HSE run on BeCN₂ [I-4m2], scandium dopant on a beryllium site finished: transition level ε(+/0) measured from the VBM = 3.14 eV, transition level ε(+/0) measured down from the CBM = 1.87 eV, transition level ε(0/-) measured from the VBM = 3.55 eV, transition level ε(0/-) measured down from the CBM = 1.46 eV
r2SCAN+rVV10 run on Fm-3m TiN(100) on Fm-3m NaF(100), fit 2 finished: shortest nearest-neighbor distance across the interface = 2.61 angstrom, interface dipole = 0.873 eV
r²SCAN run on Ca₂Pt₅Au₅ [Pmmm] finished: density of electronic states at ε_F = 0.38 per eV per atom
r2SCAN+rVV10 shifted to the HSE06 gap run on C₆H₁₆ClN [P31c] finished: long-wavelength refractive index = 1.58, optical permittivity ε_opt = 2.48, 589 nm refractive index = 1.59, Δn(λ → ∞) = 0.008, birefringence at a wavelength of 589 nm = 0.009, Abbe number = 63
r²SCAN run on TiPd6Cu [P4/mmm] finished: Ti 3d PDOS per atom integrated over occupied states = 2.6, centroid of the occupied Ti 3d PDOS (E_F = 0) = -2.57 eV, Pd 4d PDOS per atom integrated over occupied states = 9.3, centroid of the occupied Pd 4d PDOS (E_F = 0) = -2.87 eV, Cu 3d PDOS per atom integrated over occupied states = 9.8, centroid of the occupied Cu 3d PDOS (E_F = 0) = -2.08 eV
r²SCAN run on VOs [Pm-3m] finished: V 3d PDOS per atom integrated over occupied states = 3.8, centroid of the occupied V 3d PDOS (E_F = 0) = -3.02 eV, Os 5d PDOS per atom integrated over occupied states = 7.0, centroid of the occupied Os 5d PDOS (E_F = 0) = -3.92 eV
r2SCAN+rVV10 run on Ta2WTe4Se2 [P3m1] finished: nearest-neighbour W–Se distance = 2.59 angstrom, nearest-neighbour Ta–Te distance = 2.77 angstrom
r2SCAN+rVV10 with HSE06 band edges run on PdGeSeS₂ [C2/m], gadolinium dopant on a palladium site finished: zero-phonon line (ZPL) for hole capture at q = 0 = 1.64 eV, Franck-Condon shift d_FC for capture of a hole by a center of charge 0 = 0.42 eV, PL peak position for radiative hole capture by the 0 charge state = 1.22 eV, emission FWHM at 300 K for hole capture in charge state 0 = 0.35 eV
r²SCAN run on CuAu-ordered copper indium sulfide [P-4m2] (remark: signs depend on the cell's orientation) finished: piezoelectric charge coefficient d15 = -9.2 pC/N, piezoelectric charge coefficient d31 = -1.8 pC/N
r²SCAN run on RbLiBeCl₄ [P2₁/m] finished: calculated energy band gap = 5.94 eV
vdW-DF-C09 run on BaPtZn3 [Cmc21], (010) surface, 18.0 Å film (remark: doubtful: it includes the strain energy of another functional's geometry) finished: γ_surf = 1.07 J m⁻²
r²SCAN run on RaMn₂N₂ [I-4m2] finished: net spin moment = 0.00 Bohr magnetons per atom
r2SCAN+rVV10 shifted to the HSE06 gap run on Cs₂Li₂TiS₄ [P4₂/mcm] finished: long-wavelength refractive index = 2.03, optical permittivity ε_opt = 4.11, 589 nm refractive index = 2.11, Δn(λ → ∞) = 0.019, birefringence at a wavelength of 589 nm = 0.024, Abbe number = 15
r2SCAN+rVV10 run on CsTlGa₂I₈ [P-3] finished: mean Bader atomic volume of cesium = 44.7 Å3, mean Bader atomic volume of thallium = 33.7 Å3, mean Bader atomic volume of gallium = 15.3 Å3, mean Bader atomic volume of iodine = 51.9 Å3
r²SCAN run on MnRhGe [P6₃/mmc] finished: bulk modulus = 158 GPa
r²SCAN run on TiCu₄Au [F-43m] finished: calculated SOC-corrected band gap = 0.00 eV
r²SCAN run on BaNi₉As₅ [P6₃/mmc], dilute Si solute (remark: it replaces As) finished: dissolution energy at saturation = 0.12 eV, volume change = -2.6 Å³ per solute atom
r2SCAN + SOC run on AsTeS₂ [P1], electrons (remark: The undoped crystal's own electrons and holes change the coefficient by 10 μV/K or more up to 10¹⁸ per cm³ at 900 K, and the second set's often at heavier doping and lower temperature too. Those values hang on the gap, and on giving electrons and holes the same relaxation time. r2SCAN usually makes a gap too narrow. HSE06 gives these bands a gap of 1.45 eV) finished: S (900 K, doping 1e+18 cm⁻³) = -568 μV/K, S (900 K, doping 1e+19 cm⁻³) = -430 μV/K, S (900 K, doping 1e+20 cm⁻³) = -237 μV/K, S (900 K, doping 1e+21 cm⁻³) = -78 μV/K
r2SCAN+U run on CoFeO(BO3) warwickite [Pnma] finished: O 2p PDOS per atom integrated over occupied states = 5.1, band center ε_2p − E_VBM of occupied O states = -4.01 eV
B3LYP run on Fe₂Ge₃ [P-4c2] finished: ΔH_f = 0.27 eV per atom
HSE06@PBE run on TaNbN2 [Imm2], -3% biaxial strain in the (001) plane (remark: doubtful: the step to a band edge, which was taken from another method's bands, may not hold here) finished: calculated smallest valence-to-conduction band gap at the same k-point = 1.549 eV
MACE-MPA-0 (machine-learned potential) run on AgIn₃P₂Se₂ [P-4m2] (remark: without LO-TO splitting) finished: highest phonon wavenumber at q = 0 (without LO–TO splitting) = 312 cm^-1
r²SCAN run on Y₂NiSn₄ [Amm2] finished: Sn 5p PDOS per atom integrated over occupied states = 2.8, centroid of the occupied Sn 5p PDOS (E_F = 0) = -3.00 eV
GGA-PBEsol run on YInOSe₂ [P4/nmm] finished: G_H = 33.51 GPa, Young's modulus (Voigt–Reuss–Hill average) = 87.82 GPa, C11 = 136.2 GPa, C12 = 53.59 GPa, C13 = 50.94 GPa